Calculated properties

We ran MACE-MPA-0+D3(BJ) (machine-learned potential) on InGa3Sb4 [Pm] and found that its unit-cell volume is 240.7 Å³ and its number of formula units Z is 1.
We ran GGA-PBEsol on A15 Nb3Te and found that its unit cell volume (8 atoms) is 141.8 Å³.
We ran PET-OMat-S (machine-learned potential) on trigonal HgPbS3Sn [P3m1] and found that its unit-cell volume (Z = 1) is 147.3 Å³.
We ran GGA-PBEsol on LiLa2FeO6 [R-3] (remark: not the ground state) and found that its unit cell volume (hexagonal axes, Z = 3) is 328.8 Å³.
When alpha-NaO2V is calculated with r²SCAN, the conventional cell volume (hexagonal axes) is 123.6 Å³, the number of formula units Z is 3 and the volume per atom is 10.30 Å³.
When YCoF6 [R-3] is calculated with GGA-PBEsol (remark: doubtful: two programs disagree under PBEsol), the unit cell volume (hexagonal axes) is 391.7 Å³ and the number of formula units Z is 3.
When tetragonal AsClNbO5Rb [P4/nmm] is calculated with r²SCAN, the cell volume (18 atoms) is 347.6 Å³.
When orthorhombic ordered PbS0.6Se0.4 [Imm2] is calculated with GGA-PBE, the volume of the unit cell is 566.6 Å³ and the number of atoms in the cell is 20.
When TiMoCu [P4/nmm] is calculated with PET-OMat-S (machine-learned potential), the unit-cell volume is 87.98 Å³ and the number of formula units Z is 2.
When CuScSeTe [R3m] is calculated with LDA, the unit-cell volume (hexagonal axes, Z = 3) is 305.7 Å³.
We ran r²SCAN on tetragonal Ga2Se3 [I4_1md] and found that its unit cell volume is 563.2 Å³ and its number of formula units Z is 4.
When rhombohedral B2LaPt6 [R-3m] is calculated with r²SCAN, the unit cell volume (hexagonal axes, 27 atoms) is 425.5 Å³ and the volume per atom is 15.76 Å³.